Calculated properties

Task: estimate the PET-OMat-S (machine-learned potential) result for hexagonal Co2Ge in P63/mmc.
Answer: unit cell volume (6 atoms) 69.45 Å³ and volume per atom 11.58 Å³

Task: estimate the DFT (PBEsol) result for Pt<sub>2</sub>Ni in Cmcm.
Answer: unit cell volume (Z = 4) 163.8 Å³

Task: estimate the SevenNet-0 (machine-learned potential) result for VW2TaO8 in Cmm2 (remark: doubtful: it relaxed to a cell whose proportions differ from the given one's by over 8%).
Answer: unit cell volume 287.1 Å³, number of formula units Z 2 and volume per atom 11.96 Å³

Q: What does r²SCAN+D3(BJ) give for HfPtS<sub>2</sub>Se<sub>2</sub> in Pm?
A: The unit cell volume (Z = 1) is 130.8 Å³ and the volume per atom is 21.80 Å³.

Q: What does DFT (PBE) give for TaVSe<sub>5</sub> in Cmmm?
A: The unit cell volume (28 atoms) is 1062 Å³.

Task: estimate the GFN1-xTB (tight binding) result for InAl5P6 in Cm.
Answer: unit cell volume 536.0 Å³, number of formula units Z 2 and volume per atom 22.33 Å³

Task: estimate the PET-MAD-S 1.6 (machine-learned potential) result for B2 IrAl in Pm-3m.
Answer: unit cell volume 26.94 Å³ and number of formula units Z 1

Q: What does r²SCAN+D3(BJ) give for ZrPt<sub>4</sub>S<sub>5</sub>Se<sub>5</sub> in Cm?
A: The unit cell volume is 632.9 Å³ and the number of formula units Z is 2.

Q: What does DFT (r2SCAN) give for Ba5Au5Zn2 in C2/m?
A: The unit cell volume (24 atoms) is 743.3 Å³ and the volume per atom is 30.97 Å³.

Q: What does DFT (r2SCAN) give for Mg<sub>2</sub>ScNpN<sub>4</sub> in P2/m?
A: The unit cell volume (Z = 1) is 95.28 Å³.

Q: What does DFT (r2SCAN) give for CsCr<sub>2</sub>Se<sub>4</sub> in P2/m?
A: The unit cell volume (7 atoms) is 197.5 Å³.

Q: What does DFT (PBEsol) give for CuAu-I-type MnPd (remark: not the ground state)?
A: The unit cell volume is 28.99 Å³ and the number of atoms in the cell is 2.

Task: estimate the DFT (r2SCAN) result for ordered Sr<sub>0.5</sub>Ca<sub>0.5</sub>O in P4/mmm.
Answer: unit cell volume (4 atoms) 62.36 Å³ and volume per atom 15.59 Å³

Q: What does r²SCAN+rVV10 give for Cr<sub>2</sub>Se<sub>9</sub> in C2/c?
A: The unit cell volume (44 atoms) is 1102 Å³.

Q: What does MACE-MPA-0 (machine-learned potential) give for La<sub>2</sub>CoTiO<sub>6</sub> in P4/mmm?
A: The unit cell volume (10 atoms) is 122.7 Å³.

Q: What does BEEF-vdW give for AcSCl in F-43m?
A: The unit cell volume is 357.3 Å³ and the number of atoms in the cell is 12.